First-principles data

## ZrNb3C4 [Pm-3m]
PBEsol results
unit cell volume (Z = 1): 91.10 Å³
volume per atom: 11.39 Å³

## BH4Li [P4_2/nmc, #137]
r²SCAN results
unit cell volume: 92.64 Å³
number of atoms in the cell: 12
volume per atom: 7.720 Å³

## BiClV [P3m1, #156]
rev-vdW-DF2 results
conventional cell volume (3 atoms): 67.59 Å³

## GeWO4 [Cc]
r2SCAN+D4 results
volume of the conventional unit cell: 310.3 Å³
number of formula units Z: 4

## Hf10NiPd [C2/m]
r²SCAN results
cell volume V (24 atoms): 490.2 Å³

## CH4N2S [P2_1/c, #14]
rVV10 results
unit cell volume: 372.6 Å³
number of formula units Z: 4

## BiSb [Pmma, #51]
r2SCAN+D4 results
conventional cell volume: 134.4 Å³
number of formula units Z: 2
volume per atom: 33.59 Å³

## F6PuZr [Fm-3m, #225]
r²SCAN results
cell volume (32 atoms): 707.2 Å³

## CdH5Rb3 [I4/mcm, #140]
PBEsol results
unit cell volume (Z = 4): 740.7 Å³

## AgRbSe [P6_3/mmc, #194]
r2SCAN+rVV10 results
unit cell volume (Z = 2): 172.9 Å³

## Ga2SSb2Se5 [Cm, #8]
rev-vdW-DF2 results
unit-cell volume: 491.2 Å³
number of formula units Z: 2
volume per atom: 24.56 Å³

## rock-salt SnS [Fm-3m]
r²SCAN results
unit cell volume (8 atoms): 196.2 Å³

## SnGe [P63mc]
r²SCAN results
volume of the unit cell: 114.9 Å³
number of atoms in the cell: 4
volume per atom: 28.74 Å³

## As8Cd7Sb8Sn8Ta [P1, #1]
r2SCAN+rVV10 results
unit cell volume: 993.3 Å³
number of atoms in the cell: 32
volume per atom: 31.04 Å³

## Mg4NbPN6 [Cm]
PET-OMAD-S (machine-learned potential) results
unit-cell volume: 289.4 Å³
number of atoms in the cell: 24
volume per atom: 12.06 Å³

## MgNiZr [Fmmm, #69]
r²SCAN results
unit cell volume (24 atoms): 427.0 Å³

## LaIr2Zn2 [I4/mmm]
PBEsol results
conventional cell volume: 181.1 Å³
number of atoms in the cell: 10
volume per atom: 18.11 Å³

## CsO3U [Pm-3m, #221]
r²SCAN results
unit cell volume (Z = 1): 84.40 Å³
volume per atom: 16.88 Å³

## LaGeP2 [C2/m]
r2SCAN+rVV10 results
unit cell volume: 349.0 Å³
number of atoms in the cell: 16

## HfN2Nb [Pmmn, #59]
HSE06 results
cell volume V (8 atoms): 89.16 Å³

## Pt2Si3 [P6_3/mmc, #194]
r²SCAN results
cell volume (10 atoms): 159.0 Å³

## CdHg3STe3 [Pmm2, #25]
PET-OMAD-S (machine-learned potential) results
conventional cell volume (8 atoms): 255.3 Å³

## FHg2 [P-3m1, #164]
PBEsol results
volume of the unit cell (3 atoms): 54.86 Å³
volume per atom: 18.29 Å³

## Au5Ba [P6/mmm, #191]
r²SCAN results
cell volume V: 133.5 Å³
number of atoms in the cell: 6